First-principles data

the barium bismuth arsenide Ba2BiAs (space group Cmcm) was studied in r²SCAN+rVV10, where its real part of the dielectric function at 633 nm equals 12 and its imaginary part of the dielectric constant at a wavelength of 633 nm equals 5.6.
Within DFT-r2SCAN, intermetallic AgAu2Sn6 (space group C2/m) is found to have a real part of the dielectric function at 633 nm of -18 and an imaginary part of the dielectric constant at a wavelength of 633 nm of 36.
Within DFT-r2SCAN, ordered Zn4As2.5P0.5 (space group F-43m) is found to have a real part of the dielectric function at 633 nm of 5.8 and an imaginary part of the dielectric constant at a wavelength of 633 nm of 5.9.
the strontium nickel tin arsenide Sr2Ni4SnAs3 (space group P-4m2) was studied in DFT-r2SCAN, where its real part of the dielectric function at 633 nm equals -3.7 and its imaginary part of the dielectric constant at a wavelength of 633 nm equals 9.8.